Calculations on FeO₆Sr₂Zr [Fm3̄m, #225] (uniaxial strain ∥ [110]: +1.6%, transverse dimensions constant) with DFT (PBEsol) yield a net spin moment of 0.20 μ_B/atom.